With G₀W₀@r2SCAN, before the exciton, we obtain for magnetoplumbite-type strontium hexagallate a calculated band gap by G0W0, before the exciton of 4.83 eV.